Simulation summary

triclinic Ga₁₄B₁₁ in No. 1 / the learned potential PET-MAD, at its own relaxed structure and not DFT's / V_0 (MLIP-relaxed structure): 14.15 Å^3/atom / formation energy from a machine learning potential at its own optimized geometries: 0.196 eV/atom / ML-potential decomposition energy (negative if stable, all structures relaxed with the same potential): 196 meV per atom